{"compound": "HfO2", "space_group": "P21/c", "system": "Pd migration by the interstitial mechanism, monoclinic, charge 0", "method": "r2SCAN", "migration energy barrier Em parallel to the (1 0 0) plane [eV]": 2.50, "upper bound on the 3D migration barrier [eV]": 2.83}
{"compound": "intermetallic LiCd₂", "space_group": "P6₂22, hexagonal", "method": "r²SCAN, for the best-conducting or the mean polarisation", "lowest plasmon energy (best-conducting or mean polarization) [eV]": 8.31}
{"compound": "P1 Sn5 Te4", "space_group": "Imm2, orthorhombic", "method": "r²SCAN+rVV10", "CIELAB lightness L*": 86, "CIE 1976 a* coordinate": 1, "CIELAB yellow-blue coordinate b*": 3, "colour coordinate C* (CIELAB)": 4}
{"compound": "α-MgAgSb", "system": "Li_Mg defect, in the growth that favours it most", "method": "r²SCAN with HSE06 band edges", "formation energy (charge 0, Fermi level at VBM) [eV]": 0.25, "formation energy (charge -1, Fermi level at VBM) [eV]": 0.25}
{"compound": "intermetallic TiAg₅", "space_group": "P4/mmm, tetragonal", "method": "PBEsol+SOC", "magnetic moment per atom [μB/atom]": 0.17}
{"compound": "nickel cobalt chloride Ni₂CoCl₆", "space_group": "C2/m, monoclinic", "method": "r²SCAN+U+rVV10", "atomic volume [Å3/atom]": 20.2}
{"compound": "LuPd2Si2", "space_group": "I4/mmm", "method": "r²SCAN+SOC", "DOS within ~0.4 eV of EF [states/eV per atom]": 0.450}
{"compound": "PrCuS₂(001) covered by Mo₅Si₃(110)", "method": "r²SCAN+rVV10 with HSE06 band edges", "remark": "this method failed a lab check: a barrier's change between two metals on one substrate; 4f levels left out", "Schottky barrier Φn [eV]": 0.940, "Schottky barrier Φp [eV]": 1.12}
{"compound": "Hf₃Te₂(001)/TaSi₂(101̄0)", "method": "r²SCAN+rVV10", "work of separation [J/m2]": 1.09, "d_min (film–substrate) [Å]": 2.75, "contact potential difference (CPD) [eV]": 0.26}
{"compound": "RbHfF5", "space_group": "Cmce", "method": "r2SCAN", "ion-clamped dielectric constant": 2.29, "ionic dielectric constant": 5.93, "refractive index": 1.51, "birefringence": 0.018, "optical reflectivity at photon energies below Eg": 0.042, "electronic polarizability [Å³ per formula unit]": 7.49}
{"compound": "lanthanum scandium chromium sulfide La₂ScCrS₆", "space_group": "P2₁/c, monoclinic", "method": "r2SCAN", "shortest Cr–S distance [Å]": 2.40, "shortest Sc–S distance [Å]": 2.53, "shortest La–S distance [Å]": 2.87}
{"compound": "intermetallic V₂Ni₃", "space_group": "I4/mmm, tetragonal", "method": "MACE-MPA-0 (machine-learned potential)", "ΔEf [eV/atom]": -0.15}
{"compound": "LaAsS", "space_group": "I4/mmm", "method": "r2SCAN", "Re(ε) at 633 nm": -0.23, "ε2 at 633 nm": 2.7}
{"compound": "Rb2PtH4", "space_group": "P42/mnm", "system": "electrons", "method": "HSE06 with spin–orbit coupling", "S (600 K, doping 1e+18 cm⁻³) [μV K⁻¹]": -737, "S (600 K, doping 1e+19 cm⁻³) [μV K⁻¹]": -539, "S (600 K, doping 1e+20 cm⁻³) [μV K⁻¹]": -341, "S (600 K, doping 1e+21 cm⁻³) [μV K⁻¹]": -148}
{"compound": "B4 O8 Po1", "space_group": "C2/c, monoclinic", "method": "r2SCAN", "atomic volume [Å3/atom]": 8.7}
{"compound": "ScB₁₂(100)/TiSi(110)", "method": "r²SCAN+rVV10", "work of separation [J/m2]": 2.96, "d_min (film–substrate) [Å]": 2.01, "contact potential difference (CPD) [eV]": 0.917}
{"compound": "InAl4N5", "space_group": "Imm2", "system": "neutral N vacancy (next to 2 Al and 2 In), 50-atom cell", "method": "r2SCAN", "cell spin magnetic moment [μB]": 1, "maximum atom-resolved spin moment [μB]": 0.046}
{"compound": "intermetallic LaYAu₄", "space_group": "C2/m, monoclinic", "method": "r2SCAN", "Bader volume averaged over La sites [Å³]": 20.8, "Bader volume averaged over Y sites [Å³]": 14.3, "Bader volume averaged over Au sites [Å³]": 25.3}
{"compound": "potassium barium bismuth oxide KBaBi₂O₆", "space_group": "I4̄2m, tetragonal", "method": "r2SCAN", "ρ_calc [g cm⁻³]": 7.37, "energy above the convex hull of competing phases [meV per atom]": -4, "atomization energy per atom [eV/atom]": 4.11, "DOS at EF [per eV per atom]": 0.07}
{"compound": "As1 Co1 Te1", "space_group": "P2₁3, cubic", "method": "HSE06", "calculated Eg [eV]": 1.03}
{"compound": "cesium silver cobalt chloride CsAgCoCl₄", "space_group": "P2₁/m, monoclinic", "method": "r²SCAN+U+rVV10", "shortest Co–Cl distance [Å]": 2.25, "shortest Ag–Cl distance [Å]": 2.55, "shortest Cs–Cl distance [Å]": 3.32}
{"compound": "rubidium lanthanum actinium selenide Rb₂LaAcSe₄", "space_group": "P2/m, monoclinic", "method": "r²SCAN+rVV10", "atomic volume [Å3/atom]": 34.8}
{"compound": "VRu2Be", "space_group": "P4/mmm", "method": "r2SCAN", "shortest Ru–Be distance [Å]": 2.46, "shortest V–Ru distance [Å]": 2.54}
{"compound": "potassium sodium carbide KNaC₂", "space_group": "Pnma, orthorhombic", "method": "r²SCAN with spin–orbit coupling", "energy separation of the spin-split valence bands [meV]": 0.00, "valence-band spin-splitting constant [eV Å]": 0.00, "energy separation of the spin-split conduction bands [meV]": 0.00, "conduction band spin splitting parameter αc [eV Å]": 0.00}
{"compound": "intermetallic Ni₃Ag", "space_group": "Pmm2, orthorhombic", "method": "PBEsol", "DOS within ~0.2 eV of EF [states/eV per atom]": 1.545, "average electron speed at the Fermi level [10⁵ m/s]": 1.798, "electron spin polarization in an energy window around EF [%]": -75.98, "maximum atom-resolved spin moment [μB]": 0.558, "magnetocrystalline anisotropy energy (MAE, easy axis positive) [meV per atom]": -0.043, "uniaxial magnetocrystalline anisotropy constant Ku (positive for easy axis) [MJ/m³]": -0.566}
{"compound": "intermetallic FeCo₂Al₄", "space_group": "I4/mmm, tetragonal", "method": "vdW-DF", "remark": "doubtful: it includes the strain energy of another functional's geometry", "ΔEf [eV/atom]": -0.39}
{"compound": "scandium gallium fluoride ScGaF₆", "space_group": "R3̄, rhombohedral", "method": "r2SCAN", "ρ_calc [g cm⁻³]": 3.550, "average nearest-neighbour interatomic distance [Å]": 1.903, "cell parameter a [Å]": 5.229, "length of lattice vector c [Å]": 13.55, "avg. NN distance at the Sc site (6 neighbors) [Å]": 2.017}
{"compound": "barium yttrium fluoride BaY₂F₈", "space_group": "I4̄2m, tetragonal", "method": "HSE06", "calculated Eg [eV]": 9.16}
{"compound": "Cd3 Hg2 S3 Te2", "space_group": "I4̄m2, tetragonal", "system": "+2.4% uniaxial strain along [001], other dimensions held", "method": "HSE06", "average nearest-neighbour interatomic distance [Å]": 2.654, "shortest Te–neighbor distance in the first coordination shell [Å]": 2.819, "longest Te–X distance (X = first-shell neighbor) [Å]": 2.824}
{"compound": "intermetallic ZrTaAl₆", "space_group": "P4/mmm, tetragonal", "method": "r2SCAN", "C11 [GPa]": 236, "C12 [GPa]": 97.3, "C13 [GPa]": 49.7, "C33 [GPa]": 259, "C44 [GPa]": 110, "C66 [GPa]": 145}
{"compound": "C₁₀H₈Hg₂N₆S₄", "space_group": "C2/c, monoclinic", "method": "HSE06", "calculated Eg (monolayer) [eV]": 4.15}
{"compound": "C", "space_group": "Fd-3m", "system": "Mg on C's site next to Mg on C's site", "method": "r2SCAN", "remark": "Mg_C–Mg_C(+2) is lower with its parts further apart; Mg_C–Mg_C(+2) may not be converged; a lower state of Mg_C–Mg_C(+2) may be missing", "Eb (positive if bound) for Mg_C• + Mg_C• ⇌ (Mg_C–Mg_C)•• [eV]": 2.97}